At the r2SCAN+rVV10 level, rhombohedral Rb4KTl3I8 (#166) shows an energy above the convex hull of 13 meV per atom, an atomization energy per atom of 2.76 eV per atom, a calculated density of 4.59 g/cm^3 and a formation enthalpy with spin-orbit coupling of -1.284 eV per atom. At the r2SCAN+rVV10 level, triclinic C29H33BNO2P (#1) shows an energy above the convex hull of 217 meV per atom, an atomization energy per atom of 4.87 eV per atom and a calculated density of 1.26 g/cm^3. At the DFT (r2SCAN) level, trigonal KRhIO6 (#149) shows an energy above the convex hull of 41 meV per atom, an atomization energy per atom of 3.57 eV per atom, a calculated density of 4.36 g/cm^3 and a formation enthalpy with spin-orbit coupling of -0.825 eV per atom. At the r2SCAN+U+rVV10 level, MnGa2I2Br6 (C2/m) shows an energy above the convex hull of 15 meV per atom, a calculated density of 4.16 g/cm^3 and a formation enthalpy with spin-orbit coupling of -0.897 eV per atom.